With PET-MAD-S 1.6+D3(BJ) (machine-learned potential), we obtain for LiBa2CuAs2 (P-6m2, No. 187) a Voigt–Reuss–Hill shear modulus of 35.82 GPa, a Hill-averaged Young's modulus of 85.90 GPa, an elastic constant C11 of 97.35 GPa, an elastic constant C12 of 21.13 GPa, an elastic constant C13 of 26.33 GPa and an elastic constant C33 of 85.94 GPa.
Calculations on ZrW2 (P6_3/mmc, No. 194) with SevenNet-0 (machine-learned potential) yield a Voigt–Reuss–Hill shear modulus of 42.33 GPa, a Hill-averaged Young's modulus of 119.1 GPa, an elastic constant C11 of 268.4 GPa, an elastic constant C12 of 180.7 GPa, an elastic constant C13 of 180.8 GPa and an elastic constant C33 of 290.7 GPa.
Calculations on ScBa2TaO6 (Amm2, No. 38) with PBEsol yield a Voigt–Reuss–Hill shear modulus of 85.09 GPa, a Hill-averaged Young's modulus of 213.1 GPa, a VRH Poisson's ratio of 0.252, a longitudinal wave speed cL in a polycrystal of 5.986 km/s, an isotropic aggregate VS of 3.446 km/s and a ΘD (elastic) of 474.7 K.
Calculations on La3PdGa5 (P-62m, No. 189) with PET-OMat-S (machine-learned potential) yield a Voigt–Reuss–Hill shear modulus of 30.02 GPa, a Hill-averaged Young's modulus of 77.51 GPa, an elastic constant C11 of 82.35 GPa, an elastic constant C12 of 44.70 GPa, an elastic constant C13 of 48.49 GPa and an elastic constant C33 of 115.8 GPa.
Calculations on Si2SnGe (P-4m2, No. 115) (superlattice with a 1 + 1 repeat) with GFN1-xTB (tight binding) yield a Voigt–Reuss–Hill shear modulus of 25.75 GPa, a Hill-averaged Young's modulus of 69.23 GPa, a VRH Poisson's ratio of 0.344, an empirically estimated Vickers hardness of 3.888 GPa, a longitudinal wave speed cL in a polycrystal of 5.130 km/s and an isotropic aggregate VS of 2.501 km/s.